{"formula": "monoclinic Sr₂CoB₂O₆", "sg": "C2/m, No. 12", "xc": "BEEF-vdW", "total magnetic moment per atom [μB per atom]": 0.27}
{"formula": "spinel MgV₂O₄", "sg": "Fd-3m, No. 227", "case": "uniaxial strain ∥ [001]: -1.6%", "xc": "MS-B86bl", "remark": "not the ground state", "total magnetic moment per atom [μB per atom]": 0.57}
{"formula": "stannite CCoTS", "xc": "r²SCAN", "remark": "in its own antiferromagnetic order", "total magnetic moment per atom [μB per atom]": 0.00}
{"formula": "LiH", "sg": "P63/mmc", "xc": "r²SCAN", "total magnetic moment per atom [μB per atom]": 0.00}
{"formula": "orthorhombic MgNi₂O₄", "sg": "Cmcm, No. 63", "xc": "HSE", "total magnetic moment per atom [μB per atom]": 0.29}
{"formula": "CoMnRuO6", "sg": "P42nm", "xc": "r2SCAN+U", "total magnetic moment per atom [μB per atom]": 0.22}
{"formula": "hexagonal Y₆FeSn₂", "sg": "P-62m, No. 189", "case": "(10-10) facet, 7.0-Å-thick slab", "xc": "PBEsol+SOC", "total magnetic moment per atom [μB per atom]": 0.00}
{"formula": "cubic K₄PbNp₃O₁₂", "sg": "Im-3m, No. 229", "xc": "r²SCAN", "total magnetic moment per atom [μB per atom]": 0.00}